First-principles data

Formula & Space group & Method & Result \\
\hline
ScYAs & #129 & DFT-PBEsol & unit cell volume 129.0 Å³; number of atoms in the cell 6 \\
SiBi3O7 & #20 & DFT-PBEsol & unit cell volume (Z = 4) 577.3 Å³ \\
SnAg2SrSi & #107 & BLYP & unit cell volume (Z = 2) 250.4 Å³ \\
LuSi2NbO8 & I-4m2 & DFT-r2SCAN & unit cell volume (24 atoms) 261.0 Å³ \\
GaB3P4 & #38 & DFT-PBEsol & unit cell volume 228.6 Å³; number of atoms in the cell 16 \\
Ni2RhIr & #119 & DFT-PBEsol & unit cell volume 96.85 Å³; number of atoms in the cell 8; volume per atom 12.11 Å³ \\
DyCuPb & P63mc & DFT-r2SCAN & unit cell volume 135.6 Å³; number of atoms in the cell 6 \\
ReAgSr2O6 & #14 & DFT-r2SCAN & unit cell volume 279.8 Å³; number of atoms in the cell 20 \\